Calculated properties

AlMnLa$_2$O$_6$ (Pmc2$_1$); r2SCAN+U (remark: the magnetic order is undecided); largest atom-resolved magnetic moment 3.44 Bohr magnetons; spontaneous magnetization 0.40 T; magnitude of the spin polarization at the Fermi level 100 %; energy gain of the FM state over the most stable alternative spin configuration 0.0 meV per magnetic atom
Co$_2$OBr$_2$ (I-4m2); r²SCAN; largest atom-resolved magnetic moment 2.29 Bohr magnetons; spontaneous magnetization 0.00 T; energy gain of the FM state over the most stable alternative spin configuration -103 meV per magnetic atom
CsCl-type RuSi (Pm-3m), -0.75% [110] uniaxial strain; GGA-PBEsol; lowest zone-center optical phonon frequency (negative if imaginary) 222.0 cm-1
K3Ba (Fm-3m); LDA; average volume per atom 61.7 Å^3/atom
TlOH·H$_2$O (Cmc2$_1$); HSE; calculated min. direct gap 4.08 eV
NbHfN$_2$ (P-3m1); PET-OMat-S (machine-learned potential); lowest zone-center optical phonon frequency (negative if imaginary) 96.08 cm-1
ThB2 (P6/mmm); phonons alone in PBEsol, at 300 K; electron MFP at 300 K 13.0 nm
ScHICl (Cmc2$_1$); HSE06+D3; calculated min. direct gap 3.46 eV; calculated density 4.49 g/cm³; formation energy with respect to competing phases 7 meV/atom
GaAuGd (Pnma); r²SCAN; calculated density 11.17 g/cm³; cohesive energy E$_c$ 4.28 eV atom⁻¹; electronic density of states at the Fermi level N(E$_F$) 0.47 per eV per atom
zinc-blende ZnO; PW91 (remark: doubtful: it includes the strain energy of another functional's geometry); energy relative to wurtzite 7.09 meV/atom
Na$_2$KSb (Fm-3m), P = 1.5 GPa; PBE0@PBE; calculated direct gap E$_g$,dir 2.358 eV; vs measured: Na2KSb (cubic, Fm-3m): band gap 1.0 eV (p-type photocathode)
CaThI4 (P3m1); r2SCAN+rVV10; calculated density 5.68 g/cm³; formation energy with respect to competing phases 36 meV/atom; cohesive energy E$_c$ 3.90 eV atom⁻¹